Computed values

Calculations on K3BSb2 [C2/c] with HSE06 yield a mean distance from the Sb site to its first shell of neighbours of 2.081 Å.
With r2SCAN+rVV10, we obtain for C₁₄H₁₈Cl₂N₂O₂Ti [Cc] an energy above hull of 195 meV/atom, a cohesive energy of 4.80 eV/atom and a density of 1.51 g/cm³.
With r2SCAN, we obtain for the NbTaSi₂As₂(101) surface [P4mm] (outermost layer a half-occupied layer of As, subsurface Si) a work function of 4.82 eV.
Calculations on Y₂As₄O₉ [P-1] with r2SCAN yield a vibrational free energy (50 K) of 64 meV/atom, a vibrational free energy (100 K) of 61 meV/atom, a vibrational free energy (200 K) of 50 meV/atom, a vibrational free energy (298 K) of 31 meV/atom, a vibrational free energy (600 K) of -64 meV/atom and a vibrational free energy (1000 K) of -245 meV/atom.